Simulation summary

PBEsol, with HSE06's band energies predicts that rhombohedral InScO$_{3}$ [R$\bar{3}$] has an acoustic phonons' share of the electrons' resistance, to the nearest 5% of 0.00 %, a momentum relaxation time of electrons of 43 fs, an electron mobility from full matrix elements, along the best axis of 170 cm²/(V s), a size of the Seebeck coefficient with 10¹⁸ electrons per cm³, by that model of 340 μV/K, an electrons' density-of-states mass on HSE06's bands of 0.44 mₑ and an acoustic phonons' share of the holes' resistance, to the nearest 5% of 5 %. PBEsol, with HSE06's band energies predicts that hexagonal AlScCO [P6$_{3}$mc] has an acoustic phonons' share of the electrons' resistance, to the nearest 5% of 10 %, a momentum relaxation time of electrons of 34 fs, an electron mobility from full matrix elements, along the best axis of 130 cm²/(V s), a size of the Seebeck coefficient with 10¹⁸ electrons per cm³, by that model of 510 μV/K, an electrons' density-of-states mass on HSE06's bands of 1.84 mₑ and an electron mobility in the basal plane, where the crystal is tetragonal, trigonal or hexagonal of 130 cm²/(V s).